orthorhombic Sr-Ga compound Sr2Ga3(001) surface [Cmcm], 4.3 Å film by DFT (LDA) (remark: doubtful: it includes the strain energy of another functional's geometry) -> surface formation energy 0.89 J m-2